Simulation summary

AuV3O6 (C2/m, #12) was studied in r²SCAN+U (remark: the magnetic order is undecided), where its magnetic moment per atom equals 0.32 μB/atom. Within r²SCAN, YSc2NpO8 (Cmmm, #65) is found to have a NN Np–O separation of 1.98 Å, a NN Sc–O separation of 2.01 Å and a NN Y–O separation of 2.18 Å. GaUBr6 (C2/m) was studied in r²SCAN+rVV10, where its in-plane conduction-band effective mass equals 3.7 m₀, its conduction-band density-of-states effective mass equals 8.4 m₀, its electron effective density of states (Nc) at 300 K equals 6.1e+20 per cm³, its separation between the lowest conduction band and the next one of the same spin equals 0.03 eV, its effective mass of holes equals 1.5 m₀ and its in-plane hole effective mass equals 1.0 m₀. C12H40As2Mn3N8S8 (P-1, #2) was studied in r²SCAN+rVV10, where its elastic tensor component C45 equals 2.0 GPa, its elastic tensor component C46 equals -0.7 GPa and its elastic tensor component C56 equals 1.4 GPa.